## GeS2 (germanium disulfide) (P3121)
PBEsol results
conventional cell volume: 202.8 Å³
number of atoms in the cell: 9

## MnP-type ruthenium arsenide
PBEsol results
conventional cell volume (8 atoms): 119.6 Å³

## Nb2TaTi (Pmmm)
PBEsol results
conventional cell volume (4 atoms): 68.89 Å³

## LaCoSi (I41md)
WC results
conventional cell volume: 234.8 Å³
number of formula units Z: 4